Simulation summary

[r2SCAN] Au3Al3Se5S [No. 8]: unit cell volume (Z = 2) = 535.1 Å³
[r2SCAN] BaMgAuGe2 [F222]: unit cell volume = 462.5 Å³, number of atoms in the cell = 20
[r2SCAN] Ni4GeSi [P-6]: cell volume V (18 atoms) = 204.5 Å³
[rVV10] TiVS4 [No. 10]: cell volume V = 111.9 Å³, number of formula units Z = 1
[PBEsol] TaW4Mo3 [No. 65]: volume of the unit cell = 252.8 Å³, number of atoms in the cell = 16, volume per atom = 15.80 Å³
[r2SCAN] Ho5Ir2O12 [No. 12]: unit-cell volume = 493.6 Å³, number of formula units Z = 2
[PET-OMat-S (machine-learned potential)] Os4Ni5 [No. 139]: unit cell volume = 225.2 Å³, number of atoms in the cell = 18
[LDA] LiCO2 [No. 14]: unit cell volume (Z = 4) = 138.4 Å³